First-principles data

At the r²SCAN level, Sr4IrSn8 in Pmm2 shows an E_above_hull of 128 meV/atom, a cohesive energy of 3.58 eV/atom, a density of states at the Fermi energy of 0.46 per eV per atom, a γ_bare of 14.2 mJ/(mol K²), a crystallographic density D_x of 6.35 g cm⁻³ and a ΔE_f with SOC of -0.477 eV/atom.

According to r²SCAN, orthorhombic LaCoSn2 in Pnma, No. 62 has an E_above_hull of 59 meV/atom, a cohesive energy of 4.28 eV/atom, a density of states at the Fermi energy of 0.24 per eV per atom, a γ_bare of 2.24 mJ/(mol K²), a crystallographic density D_x of 7.42 g cm⁻³ and a ΔE_f with SOC of -0.488 eV/atom.

At the r²SCAN level, YNiB4 in I4/mmm shows an E_above_hull of 0.0 meV/atom, a cohesive energy of 6.22 eV/atom, a density of states at the Fermi energy of 0.28 per eV per atom, a γ_bare of 4.02 mJ/(mol K²) and a crystallographic density D_x of 5.28 g cm⁻³.

According to r²SCAN, tetragonal Y2Ni3AuSn4 in P-4m2, No. 115 has an E_above_hull of 94 meV/atom, a cohesive energy of 4.37 eV/atom, a density of states at the Fermi energy of 0.42 per eV per atom, a γ_bare of 9.8 mJ/(mol K²), a crystallographic density D_x of 8.52 g cm⁻³ and a ΔE_f with SOC of -0.504 eV/atom.

According to r2SCAN+rVV10, Ca3MgN2 in C2/m has an E_above_hull of 60 meV/atom, a cohesive energy of 3.86 eV/atom, a density of states at the Fermi energy of 0.25 per eV per atom, a γ_bare of 3.54 mJ/(mol K²) and a crystallographic density D_x of 2.19 g cm⁻³.

According to r²SCAN, Sc9Sn3N2 in P-3m1 has an E_above_hull of 17 meV/atom, a cohesive energy of 5.02 eV/atom, a density of states at the Fermi energy of 0.64 per eV per atom, a γ_bare of 21.0 mJ/(mol K²), a crystallographic density D_x of 4.88 g cm⁻³ and a ΔE_f with SOC of -1.052 eV/atom.

According to r²SCAN, Mn3C in P6322 has an E_above_hull of 60 meV/atom, a cohesive energy of 4.34 eV/atom, a density of states at the Fermi energy of 0.73 per eV per atom, a γ_bare of 6.88 mJ/(mol K²) and a crystallographic density D_x of 6.25 g cm⁻³. Experiment gives Mn3C (Pnma) a density of 7.53 g/cm³ (X-ray).

According to r²SCAN, Hf2NbMn8Al in P3m1 has an E_above_hull of 35 meV/atom, a cohesive energy of 4.19 eV/atom, a density of states at the Fermi energy of 0.73 per eV per atom, a γ_bare of 20.6 mJ/(mol K²), a crystallographic density D_x of 8.49 g cm⁻³ and a ΔE_f with SOC of -0.142 eV/atom.